* C14H10 [P21], at 1 GPa: rVV10 hole effective mass (harmonic mean over directions) 1.818 m_e
* Ga2SiF6 [Fm-3m]: r²SCAN n-type DOS effective mass 1.4 m_e, Nc at 300 K 4.3e+19 cm⁻³, energy offset of the second conduction band from the first 0.94 eV, hole effective mass 1.6 m_e, density-of-states mass md* for holes 5.6 m_e, valence-band effective DOS at 300 K 3.4e+20 cm⁻³